First-principles data

Within r²SCAN+D3(BJ), rhombohedral Hf3TiSe8 in R-3m (lattice parameters set to Hf3ZrSe8 values) is found to have a calculated energy gap of 0.50 eV. hexagonal CuAlO2(10-10) with a hexagonal MoN(10-10) overlayer was studied in r²SCAN+rVV10 with HSE06 band edges (remark: this method failed a lab check: a barrier's change between two metals on one substrate), where its electron Schottky barrier equals 0.95 eV and its hole Schottky barrier equals 2.56 eV. UMn2Ge2 in I4/mmm (+3.6% biaxial strain in the (001) plane) was studied in PBEsol, where its strain along the (001) plane normal equals -4.035 %. Within HSE06, the V_Zn–P_Te pair in zincblende zinc telluride (remark: the host may rearrange around P_Te–v_Zn(+1); P_Te–v_Zn can rearrange into a lower defect) is found to have an E_bind (Fermi level at the valence band maximum, positive = bound) of 1.07 eV.